r²SCAN run on Mg-Pd-Al compound MgPd₉Al₂ [P4/mmm] finished: plasma energy ħω_p = 4.81 eV, vF,rms = 3.99 ×10⁵ m/s, figure of merit ρ0λ = 10.0 ×10⁻¹⁶ Ω m², minimum plasma frequency = 4.45 eV, largest principal plasma frequency = 4.98 eV, figure of merit ρλ along the optimal transport axis = 9.64 ×10⁻¹⁶ Ω m²